Computed values

According to HSE06, C<sub>16</sub>H<sub>8</sub>F<sub>3</sub>NS<sub>3</sub> (space group P-1) has a theoretical bandgap of 2.43 eV.